Simulation summary

KAlSe2 (I-42d) was studied in PBEsol, where its conventional cell volume equals 449.6 Å³ and its number of atoms in the cell equals 16.